DFT results

When C$_8$H$_9$NO in P-1 is calculated with evGW0@r²SCAN, the calculated smallest direct gap is 6.333 eV.